Calculated properties

compound; symmetry; theory; remark; result
Mn2LiNaO4; P2/m, No. 10; GGA-PBE; -; "conventional cell volume 84.14 Å³; number of formula units Z 1"
Cu4NaS4; P-3m1, No. 164; r²SCAN+rVV10; -; "unit cell volume (Z = 1) 147.8 Å³; volume per atom 16.42 Å³"
ZnV5C2; Immm, No. 71; r2SCAN meta-GGA; -; unit cell volume (16 atoms) 180.4 Å³
Zn2Au4Y3La3; I4/mmm, No. 139; r2SCAN meta-GGA; -; unit cell volume (Z = 2) 596.9 Å³
layered lithium cobalt dioxide; -; r2SCAN meta-GGA; -; "unit cell volume (hexagonal axes) 95.25 Å³; number of atoms in the cell 12"
C4H6N6S3; C2/c, No. 15; rVV10; -; conventional cell volume (76 atoms) 890.0 Å³
SrCaNF; Pmmn; HSE06 hybrid DFT; -; "unit-cell volume 146.5 Å³; number of formula units Z 2"
Mn2Cr; Fmmm, No. 69; PET-OMat-S (machine-learned potential); -; "unit cell volume 133.9 Å³; number of formula units Z 4"
InSc3N4; P4/mmm; PET-OMat-S (machine-learned potential); -; "volume of the conventional unit cell 95.42 Å³; number of formula units Z 1"
CuPt-ordered In2SbAs; R3m, No. 160; r²SCAN+rVV10; -; "conventional cell volume (hexagonal axes) 376.8 Å³; number of formula units Z 3"
Zn5MgS2Se4; Cm, No. 8; MACE-MPA-0 (machine-learned potential); -; "unit cell volume (Z = 2) 554.2 Å³; volume per atom 23.09 Å³"
Cd4CuMnSc2; Amm2, No. 38; GGA-PBEsol; -; "unit cell volume 299.1 Å³; number of formula units Z 2; volume per atom 18.69 Å³"
Al2InScN4; P4mm, No. 99; GGA-PBE; -; "cell volume 84.54 Å³; number of atoms in the cell 8"
CuPt2Nb; I4/mmm, No. 139; r2SCAN meta-GGA; -; "unit cell volume 118.6 Å³; number of atoms in the cell 8; volume per atom 14.83 Å³"
FeCo; Imma, No. 74; GGA-PBE; -; "unit cell volume 91.75 Å³; number of formula units Z 4"
Ag3V9O16; P-4m2, No. 115; PBE+U; -; "volume of the conventional unit cell 339.1 Å³; number of formula units Z 1"
CuAgBaS2; Cmme, No. 67; BEEF-vdW; -; "cell volume V 457.7 Å³; number of formula units Z 4"
FeYBC; Pmc21, No. 26; r2SCAN meta-GGA; -; "unit cell volume 104.4 Å³; number of formula units Z 2; volume per atom 13.05 Å³"
GaAlAs2; Cm, No. 8; GGA-PBEsol; doubtful; "unit cell volume 551.7 Å³; number of formula units Z 6"
Cu8Ba3KS8; Pm, No. 6; r2SCAN meta-GGA; -; "unit-cell volume (Z = 1) 380.8 Å³; volume per atom 19.04 Å³"
SnGa5Ba5; P-6m2, No. 187; r²SCAN+D3(BJ); -; "unit cell volume 335.2 Å³; number of formula units Z 1; volume per atom 30.48 Å³"
AlMo3B4; Pmmm, No. 47; r2SCAN meta-GGA; -; cell volume V (8 atoms) 81.20 Å³
VPt4; I4/m; PET-OMat-S (machine-learned potential); -; "cell volume 150.5 Å³; number of atoms in the cell 10; volume per atom 15.05 Å³"
NaGe3P3; Pmc21; GGA-PBE; -; "unit-cell volume 330.3 Å³; number of atoms in the cell 14; volume per atom 23.60 Å³"
Sn3Ag8Eu3; Pnnm, No. 58; PBE+U; -; "cell volume 674.0 Å³; number of atoms in the cell 28"
GaPd2Sb; Pmn21, No. 31; GGA-PBEsol; -; "unit-cell volume (Z = 2) 139.4 Å³; volume per atom 17.43 Å³"
NiTiAs; Pnma, No. 62; r²SCAN+rVV10; -; unit cell volume (Z = 4) 161.9 Å³
PH2F3; R3, No. 146; r²SCAN+D4; -; unit cell volume (hexagonal axes, Z = 9) 719.8 Å³
beta-GaCo; -; GGA-PBEsol; -; "unit cell volume 22.90 Å³; number of formula units Z 1; volume per atom 11.45 Å³"
InPt2K2; C2/m, No. 12; r2SCAN meta-GGA; -; conventional cell volume (10 atoms) 269.7 Å³
YZrCu2In2; P-6m2; SOGGA11; -; cell volume V (6 atoms) 131.2 Å³
dimanganese phosphide (Mn2P); P4/nmm, No. 129; r2SCAN meta-GGA; not the ground state; "unit cell volume 74.08 Å³; number of formula units Z 2; volume per atom 12.35 Å³"